DFT-PBEsol run on AgGePSe in R3m (remark: without LO-TO splitting) finished: highest optical phonon frequency at Γ = 351 cm-1
r²SCAN+rVV10 run on monoclinic In2GeI8 in C2/m finished: energy above hull (E_hull) = 30 meV/atom, crystal binding energy relative to isolated atoms = 2.41 eV/atom, volumetric mass density = 4.79 g/cm3, ΔEf with SOC = -0.490 eV/atom
SG4 run on trigonal MgCd2STe2 in P3m1 finished: electron effective mass m* = 0.11 mₑ
DFT-r2SCAN run on orthorhombic Zr3PdPt2ZnIn2 in Amm2 finished: ⟨ε2^inter⟩ (800–2500 nm) = 25
r²SCAN+rVV10 shifted to the HSE06 gap run on tetragonal BiAl2Te4 in I4/m finished: no(589 nm) = 3.63, RI at 589 nm (along c) = 2.94
r²SCAN+rVV10 run on monoclinic TlBiCdTe3 in P21/m finished: main component Vzz of the EFG tensor at Tl = 6.81 ×10²¹ V/m², EFG asymmetry (Tl) = 0.09, main component Vzz of the EFG tensor at Bi = -5.64 ×10²¹ V/m², EFG asymmetry (Bi) = 0.32, magnitude of the Bi quadrupole coupling constant = 57.6 MHz, position of the highest-frequency peak in the bismuth NQR spectrum = 9.51 MHz
r²SCAN with HSE06 band edges run on zincblende zinc oxide, Cr replacing Zn (remark: further charges may be stable) finished: zero-phonon line energy E_ZPL for capture of a hole by the defect with charge +1 = 1.73 eV, lattice relaxation energy for hole capture by the +1 charge state = 1.01 eV, average phonon energy for hole capture in charge state +1 = 63 meV, lower bound on the Huang–Rhys factor S for hole capture in charge state +1 = 16.0, classical hole capture barrier from the configuration coordinate diagram (initial charge +1) = 0.13 eV, photoluminescence peak energy for radiative recombination of a valence-band hole with the defect in charge state +1 = 0.71 eV
DFT-r2SCAN run on tetragonal HfRh2Pt in P4/mmm finished: EFG asymmetry (Hf) = 0.00, main component Vzz of the EFG tensor at Rh = -3.63 ×10²¹ V/m²
DFT-r2SCAN run on Mg2SnGeN4 in Pmn21 (remark: signs depend on the cell's orientation) finished: r33 (electronic contribution) = -0.07 pm/V, r23 (electronic contribution) = -0.20 pm/V, r13 (electronic contribution) = -0.07 pm/V, r51 (electronic contribution) = -0.07 pm/V, r42 (electronic contribution) = -0.18 pm/V
DFT-r2SCAN run on orthorhombic NaO2 (sodium superoxide) in Pbca finished: valence band effective density of states Nv at room temperature = 2.9e+20 per cm³, splitting between the top valence band and the next same-spin band = 0.00 eV, energy separation between the spin-up and spin-down valence-band maxima = 0.47 eV
r²SCAN+rVV10 run on Na2Pb3PuSe6 in C2/m finished: hole mass 7° off [101] = 0.40 mₑ, hole mass 7° off [10−1] = 1.2 mₑ, b-axis hole mass mh,b = 2.5 mₑ
HSE06 + spin-orbit coupling run on In0.8125Al0.1875As/InP on InP(001) finished: barrier height for electrons going from In0.8125Al0.1875As to InP = 0.201 eV, barrier height for holes going from In0.8125Al0.1875As to InP = 0.432 eV, calculated band gap Eg of In0.8125Al0.1875As = 0.751 eV, calculated band gap Eg of InP = 1.384 eV